First-principles data

1. BaReO4Cl (Pmn21): r²SCAN avg. Bader vol. (Ba) 24.4 Å³, avg. Bader vol. (Re) 11.1 Å³, avg. Bader vol. (O) 15.9 Å³, avg. Bader vol. (Cl) 31.2 Å³
2. SnVSbO6 (P42nm): r2SCAN+U avg. Bader vol. (Sn) 9.8 Å³, avg. Bader vol. (V) 8.0 Å³, avg. Bader vol. (Sb) 9.0 Å³, avg. Bader vol. (O) 12.6 Å³
3. Sr4AsP2 (I-42d): r2SCAN+rVV10 avg. Bader vol. (Sr) 20.0 Å³, avg. Bader vol. (As) 41.2 Å³, avg. Bader vol. (P) 39.4 Å³
4. Mn2Si4O11 (P-1): r2SCAN+U avg. Bader vol. (Mn) 8.9 Å³, avg. Bader vol. (Si) 2.7 Å³, avg. Bader vol. (O) 15.2 Å³
5. K2Bi(CO3)(PO4) (P21/m): r²SCAN avg. Bader vol. (K) 19.7 Å³, avg. Bader vol. (Bi) 19.9 Å³, avg. Bader vol. (C) 3.5 Å³, avg. Bader vol. (P) 2.9 Å³, avg. Bader vol. (O) 17.0 Å³
6. HfCuAl (Imma): r²SCAN avg. Bader vol. (Hf) 16.3 Å³, avg. Bader vol. (Cu) 17.8 Å³, avg. Bader vol. (Al) 13.2 Å³
7. C8H5ClN2O2 (P21/c): r2SCAN+rVV10 avg. Bader vol. (C) 8.9 Å³, avg. Bader vol. (H) 4.9 Å³, avg. Bader vol. (O) 16.8 Å³, avg. Bader vol. (N) 14.3 Å³, avg. Bader vol. (Cl) 29.0 Å³
8. Nb6CoSn2 (P-62m): r²SCAN avg. Bader vol. (Nb) 17.0 Å³, avg. Bader vol. (Co) 15.7 Å³, avg. Bader vol. (Sn) 23.3 Å³
9. KIn(TeO3)2 (Pnma): r²SCAN avg. Bader vol. (K) 19.0 Å³, avg. Bader vol. (In) 11.6 Å³, avg. Bader vol. (Te) 19.9 Å³, avg. Bader vol. (O) 15.4 Å³
10. MnSbTe2I (C2/m): r2SCAN+rVV10 avg. Bader vol. (Mn) 13.8 Å³, avg. Bader vol. (Sb) 27.6 Å³, avg. Bader vol. (Te) 36.0 Å³, avg. Bader vol. (I) 44.0 Å³
11. ZrNiIrZn (I-4m2): r²SCAN avg. Bader vol. (Zr) 12.2 Å³, avg. Bader vol. (Ni) 13.6 Å³, avg. Bader vol. (Ir) 21.4 Å³, avg. Bader vol. (Zn) 12.2 Å³
12. RbB3O5 (P212121): r²SCAN avg. Bader vol. (Rb) 27.5 Å³, avg. Bader vol. (B) 1.4 Å³, avg. Bader vol. (O) 16.1 Å³
13. Ba2InSnO6 (Fm-3m): r²SCAN avg. Bader vol. (Ba) 22.6 Å³, avg. Bader vol. (In) 10.9 Å³, avg. Bader vol. (Sn) 9.4 Å³, avg. Bader vol. (O) 13.7 Å³
14. TlCeNbO5 (C2/c): r²SCAN avg. Bader vol. (Tl) 30.0 Å³, avg. Bader vol. (Ce) 16.1 Å³, avg. Bader vol. (Nb) 11.9 Å³, avg. Bader vol. (O) 17.6 Å³
15. GdNiGa4 (Cmcm): r²SCAN avg. Bader vol. (Gd) 17.5 Å³, avg. Bader vol. (Ni) 14.5 Å³, avg. Bader vol. (Ga) 17.5 Å³
16. Y3Mg3Cu2Au (P-62m): r²SCAN avg. Bader vol. (Y) 18.3 Å³, avg. Bader vol. (Mg) 8.5 Å³, avg. Bader vol. (Cu) 35.9 Å³, avg. Bader vol. (Au) 44.5 Å³
17. TaCrSi2 (Pbam): r²SCAN avg. Bader vol. (Ta) 14.0 Å³, avg. Bader vol. (Cr) 10.4 Å³, avg. Bader vol. (Si) 15.0 Å³
18. Rb4InBr5 (I4): r2SCAN+rVV10 avg. Bader vol. (Rb) 29.5 Å³, avg. Bader vol. (In) 34.8 Å³, avg. Bader vol. (Br) 46.5 Å³
19. La3Mg2Zn (P4/mmm): r²SCAN avg. Bader vol. (La) 30.2 Å³, avg. Bader vol. (Mg) 29.5 Å³, avg. Bader vol. (Zn) 28.7 Å³
20. Ca3Y2UN6 (C2/m): r²SCAN avg. Bader vol. (Ca) 12.4 Å³, avg. Bader vol. (Y) 13.0 Å³, avg. Bader vol. (U) 15.2 Å³, avg. Bader vol. (N) 16.5 Å³
21. NiPd2O2(SeO4) (C2/c): r2SCAN+U avg. Bader vol. (Ni) 8.9 Å³, avg. Bader vol. (Pd) 12.4 Å³, avg. Bader vol. (Se) 13.2 Å³, avg. Bader vol. (O) 11.1 Å³
22. Pt2SnBi2 (P21/m): r2SCAN+rVV10 avg. Bader vol. (Pt) 23.4 Å³, avg. Bader vol. (Sn) 19.8 Å³, avg. Bader vol. (Bi) 29.0 Å³
23. Ta4W3Mo4 (C2/m): r²SCAN avg. Bader vol. (Ta) 15.4 Å³, avg. Bader vol. (W) 18.0 Å³, avg. Bader vol. (Mo) 16.3 Å³
24. VRuRhGa (P4mm): r²SCAN avg. Bader vol. (V) 9.3 Å³, avg. Bader vol. (Ru) 16.8 Å³, avg. Bader vol. (Rh) 16.9 Å³, avg. Bader vol. (Ga) 11.1 Å³
25. Gd2CoSn4 (Amm2): r²SCAN avg. Bader vol. (Gd) 19.7 Å³, avg. Bader vol. (Co) 16.1 Å³, avg. Bader vol. (Sn) 28.4 Å³
26. C4H7Al3FN2O12P3 (P-1): r2SCAN+rVV10 avg. Bader vol. (Al) 3.4 Å³, avg. Bader vol. (C) 10.6 Å³, avg. Bader vol. (P) 2.7 Å³, avg. Bader vol. (O) 17.7 Å³, avg. Bader vol. (N) 13.3 Å³, avg. Bader vol. (H) 5.7 Å³
27. YZr (Cmcm): r²SCAN avg. Bader vol. (Y) 21.1 Å³, avg. Bader vol. (Zr) 34.7 Å³
28. CmCoH6 (R-3m): r²SCAN average QTAIM atomic volume of Cm 17.9 Å³, avg. Bader vol. (Co) 10.5 Å³, avg. Bader vol. (H) 5.6 Å³
29. Dy3CoAlS7 (P63): r²SCAN avg. Bader vol. (Dy) 15.6 Å³, avg. Bader vol. (Co) 10.5 Å³, avg. Bader vol. (Al) 4.9 Å³, avg. Bader vol. (S) 25.9 Å³
30. NiCl6F2 (C2/m): r2SCAN+U+rVV10 avg. Bader vol. (Ni) 8.7 Å³, avg. Bader vol. (Cl) 23.3 Å³, avg. Bader vol. (F) 14.0 Å³
31. NaCrCl4 (C2/c): r2SCAN+U+rVV10 avg. Bader vol. (Na) 8.9 Å³, avg. Bader vol. (Cr) 9.1 Å³, avg. Bader vol. (Cl) 30.5 Å³
32. CaLa3Ag4 (P4/mmm): r²SCAN avg. Bader vol. (Ca) 15.4 Å³, avg. Bader vol. (La) 24.9 Å³, avg. Bader vol. (Ag) 31.6 Å³